Computed values

At the r2SCAN level, CsRbSnBrCl5 (Imm2, no. 44) shows a unit-cell volume of 569.7 Å³, a number of formula units Z of 2 and a volume per atom of 31.65 Å³.
At the MACE-MPA-0 (machine-learned potential) level, the Al-Nb-Ru compound AlNbRu2 (P4/mmm, no. 123) shows a unit-cell volume (Z = 1) of 59.78 Å³.
At the r2SCAN level, K2Np3O8(TeO3)2 (P-1, no. 2) shows a unit-cell volume of 353.9 Å³ and a number of atoms in the cell of 21.
At the vdW-DF-cx level, chalcopyrite CuAlS2 (I-42d) shows a unit-cell volume (16 atoms) of 292.5 Å³.
According to r2SCAN-L, Ce2Ru2Zn (Immm) has a unit-cell volume of 200.4 Å³ and a number of formula units Z of 2.
At the MACE-MPA-0 (machine-learned potential) level, MoTaAs3 (molybdenum tantalum arsenide) (C2/m, no. 12) shows a unit-cell volume (Z = 4) of 364.6 Å³ and a volume per atom of 18.23 Å³.
According to r2SCAN+U+rVV10, MnGeTeO6 (P312, no. 149) has a unit-cell volume of 118.6 Å³ and a number of atoms in the cell of 9.
According to PET-OMat-S (machine-learned potential), Co4SiGe3 (Im-3m) has a unit-cell volume (16 atoms) of 193.5 Å³ and a volume per atom of 12.10 Å³.
At the r2SCAN level, the Ni-Ag compound NiAg3 (P4/mmm, no. 123) shows a unit-cell volume (4 atoms) of 61.87 Å³.
According to r2SCAN, MgSc2Ta3N6 (magnesium scandium tantalum nitride) (C2/m, no. 12) has a unit-cell volume of 256.6 Å³ and a number of atoms in the cell of 24.
At the r2SCAN level, the Pd-Ag compound PdAg (P4/nmm, no. 129) shows a unit-cell volume of 63.96 Å³ and a number of formula units Z of 2.
According to r2SCAN+rVV10, YAgCdP2 (P3m1) has a unit-cell volume of 103.0 Å³ and a number of atoms in the cell of 5.
According to PBEsol, PbZrO3 (P4mm) has a unit-cell volume of 72.11 Å³ and a number of formula units Z of 1.
At the r2SCAN+rVV10 level, MgTi2O2(AsO4)2 (P21/c) shows a unit-cell volume (30 atoms) of 369.3 Å³.
At the PBEsol level, YSeF (P63/mmc) shows a unit-cell volume (Z = 4) of 250.9 Å³.
According to r2SCAN, Mg2HfZrRh2Ga2 (P-4m2) has a unit-cell volume of 134.5 Å³ and a number of atoms in the cell of 8.
According to PBEsol, tetragonal BaTiO3 (P4mm, no. 99) (remark: doubtful) has a unit-cell volume (5 atoms) of 64.06 Å³.
According to r2SCAN, the Ta-Nb-Ni compound TaNbNi6 (Cmmm, no. 65) has a unit-cell volume of 192.7 Å³, a number of formula units Z of 2 and a volume per atom of 12.04 Å³.
At the PET-OMat-S (machine-learned potential) level, Cr3Fe (Cmcm) shows a unit-cell volume (16 atoms) of 183.0 Å³.
According to r2SCAN, KLaP4O12 (P21) has a unit-cell volume (Z = 2) of 510.1 Å³.
According to r2SCAN, NaScB2O5 (P2_1/c, no. 14) has a unit-cell volume of 394.2 Å³ and a number of formula units Z of 4.
At the MACE-MPA-0 (machine-learned potential) level, HgBi3 (Pm-3m) shows a unit-cell volume of 121.9 Å³, a number of formula units Z of 1 and a volume per atom of 30.48 Å³.
According to r2SCAN, NiOsSb4 (nickel osmium antimonide) (P2/m, no. 10) has a unit-cell volume (6 atoms) of 129.9 Å³ and a volume per atom of 21.65 Å³.
According to LDA, TiSiO4 (P-6m2) has a unit-cell volume (Z = 2) of 240.7 Å³.
At the PBEsol level, the Fe-Ni compound FeNi7 (Cmmm, no. 65) shows a unit-cell volume of 167.6 Å³, a number of atoms in the cell of 16 and a volume per atom of 10.47 Å³.
At the PBEsol level, the Ti-Pd-Zn compound TiPd2Zn (Fm-3m, no. 225) shows a unit-cell volume of 231.2 Å³, a number of atoms in the cell of 16 and a volume per atom of 14.45 Å³.
At the SCAN+rVV10 level, 1T-CrTe2 shows a unit-cell volume (Z = 1) of 77.30 Å³ and a volume per atom of 25.77 Å³.
At the r2SCAN+rVV10 level, KLiGa2Br8 (R-3) shows a unit-cell volume (hexagonal axes) of 1060 Å³, a number of formula units Z of 3 and a volume per atom of 29.45 Å³.
At the PET-OMat-S (machine-learned potential) level, the Nb-Mo compound NbMo3 (P2_1/m, no. 11) shows a unit-cell volume of 134.0 Å³ and a number of formula units Z of 2.
According to PBEsol, Ca3Y3As2PS3 (Cm) has a unit-cell volume (Z = 2) of 553.6 Å³ and a volume per atom of 23.07 Å³.
According to r2SCAN, AgScSe2 (silver scandium selenide) (P3m1, no. 156) has a unit-cell volume of 95.45 Å³ and a number of atoms in the cell of 4.
At the rev-vdW-DF2 level, BaHfBi2 (R-3m) shows a unit-cell volume (hexagonal axes) of 419.7 Å³ and a number of formula units Z of 3.